Simulation summary

* MgB12C2 (Imma), B vacancy, site 8h at 0 0.09 0.68, in the growth that favours it most: r2SCAN with HSE06 band edges formation energy E_f of the defect with charge 0 for a Fermi level at the top of the valence band 4.12 eV, formation energy E_f of the defect with charge -1 for a Fermi level at the top of the valence band 5.96 eV, formation energy E_f of the defect with charge -2 for a Fermi level at the top of the valence band 8.49 eV, formation energy E_f of the defect with charge -3 for a Fermi level at the top of the valence band 11.65 eV
* lapieite (CuNiSbS3), Sb on the Ni site, at the chemical potential limit most favorable to the defect: r2SCAN with HSE06 band edges (remark: further charges may be stable) formation energy E_f of the defect with charge +1 for a Fermi level at the top of the valence band 0.38 eV
* Sr3Ta6Si4O26 (P-62m), Ti on Ta's site, in the growth that favours it most: r2SCAN with HSE06 band edges formation energy E_f of the defect with charge +2 for a Fermi level at the top of the valence band -0.48 eV, formation energy E_f of the defect with charge 0 for a Fermi level at the top of the valence band 1.58 eV, formation energy E_f of the defect with charge -1 for a Fermi level at the top of the valence band 2.88 eV, formation energy E_f of the defect with charge -2 for a Fermi level at the top of the valence band 7.60 eV
* CuAlBr4 (copper(I) tetrabromoaluminate) (P-42c, no. 112), Br self-interstitial, chemical potentials set by the host's decomposition products: r2SCAN+rVV10 with HSE06 band edges formation energy E_f of the defect with charge 0 for a Fermi level at the top of the valence band 1.81 eV, formation energy E_f of the defect with charge -1 for a Fermi level at the top of the valence band 3.56 eV
* 2H-molybdenum disulfide, interstitial N, at the chemical potential limit most favorable to the defect: r2SCAN+rVV10 with HSE06 band edges formation energy E_f of the defect with charge +1 for a Fermi level at the top of the valence band 3.60 eV, formation energy E_f of the defect with charge 0 for a Fermi level at the top of the valence band 3.50 eV, formation energy E_f of the defect with charge -1 for a Fermi level at the top of the valence band 4.17 eV
* TbTaO4 (C2/c), Ta on Tb's site, in the growth that favours it most: r2SCAN with HSE06 band edges (remark: further charges may be stable) formation energy E_f of the defect with charge +2 for a Fermi level at the top of the valence band -6.57 eV, formation energy E_f of the defect with charge +1 for a Fermi level at the top of the valence band -2.62 eV, formation energy E_f of the defect with charge 0 for a Fermi level at the top of the valence band 2.24 eV, formation energy E_f of the defect with charge -1 for a Fermi level at the top of the valence band 7.42 eV
* pyrite-type ruthenium disulfide (Pa-3, no. 205), Cl replacing S, at the chemical potential limit most favorable to the defect: r2SCAN with HSE06 band edges formation energy E_f of the defect with charge +1 for a Fermi level at the top of the valence band -0.04 eV, formation energy E_f of the defect with charge 0 for a Fermi level at the top of the valence band 1.39 eV
* Cd4Te3Se (Pmm2), interstitial H, in the growth that favours it most: r2SCAN+rVV10 with HSE06 band edges formation energy E_f of the defect with charge +1 for a Fermi level at the top of the valence band 0.91 eV, formation energy E_f of the defect with charge -1 for a Fermi level at the top of the valence band 3.06 eV
* CaSnO3 (calcium stannate) (Pnma, no. 62), Sn on the Ca site, at the chemical potential limit most favorable to the defect: r2SCAN with HSE06 band edges formation energy E_f of the defect with charge +2 for a Fermi level at the top of the valence band -5.06 eV, formation energy E_f of the defect with charge 0 for a Fermi level at the top of the valence band 1.34 eV
* Cu3NbSe2S2 (Cmm2, no. 35), Cu on the Nb site, at the chemical potential limit most favorable to the defect: r2SCAN with HSE06 band edges formation energy E_f of the defect with charge -2 for a Fermi level at the top of the valence band 4.23 eV, formation energy E_f of the defect with charge -3 for a Fermi level at the top of the valence band 6.89 eV